Computed values

Compound & Space group & Method & Result \\
\hline
CrHf$_{3}$N$_{7}$Nb$_{3}$ & No. 8 & LDA & cell volume V 294.1 Å³; number of atoms in the cell 28 \\
MoNbRu & No. 129 & HSE12s & cell volume V 93.53 Å³; number of atoms in the cell 6 \\
CdSb$_{2}$Sn & No. 156 & PET-OMat-S (machine-learned potential) & cell volume V (Z = 1) 146.0 Å³ \\
theta-tantalum nitride & No. 187 & r²SCAN & cell volume V 21.54 Å³; number of atoms in the cell 2 \\
Cu$_{3}$S$_{6}$Sc$_{2}$Y & No. 62 & r²SCAN & cell volume V (Z = 4) 912.0 Å³; volume per atom 19.00 Å³ \\
MgLa2Y & P4mm & PBEsol & cell volume V (4 atoms) 122.8 Å³ \\
Cu$_{2}$S$_{4}$SnTl$_{2}$ & No. 72 & PBE0 & cell volume V (36 atoms) 842.0 Å³ \\
Ga4Se3S & Pm & PET-OMat-S+D3(BJ) (machine-learned potential) & cell volume V 190.0 Å³; number of formula units Z 1; volume per atom 23.75 Å³ \\
Ta3W2PdSb & I4/mmm & r²SCAN & cell volume V 525.6 Å³; number of formula units Z 4 \\
Ti3C & Pnma & HSE06 & cell volume V (Z = 4) 211.4 Å³ \\
DyNO$_{4}$ & No. 54 & r2SCANh & cell volume V 279.1 Å³; number of atoms in the cell 24; volume per atom 11.63 Å³ \\
Pt$_{3}$Sr$_{2}$ & No. 71 & r²SCAN & cell volume V 230.6 Å³; number of formula units Z 2 \\